Calculated properties

HSE06 + SOC gives p-type conduction in Zr3PbO8 (space group I-42m) a thermoelectric power (TEP) at 300 K with doping of 1e+18 per cubic centimetre of 646 μV/K, a thermoelectric power (TEP) at 300 K with doping of 1e+19 per cubic centimetre of 449 μV/K, a thermoelectric power (TEP) at 300 K with doping of 1e+20 per cubic centimetre of 257 μV/K and a thermoelectric power (TEP) at 300 K with doping of 1e+21 per cubic centimetre of 117 μV/K.